DFT results

tetragonal TiAlN2 [I41/amd, tetragonal]
functional: PET-OMat-S (machine-learned potential)
lowest optical phonon at the zone centre (negative if imaginary): 227.8 cm⁻¹

NiAuPb2 [P-3m1], -1.2% biaxial strain in the (10-10) plane
functional: PBEsol
lowest optical phonon at the zone centre (negative if imaginary): 80.31 cm⁻¹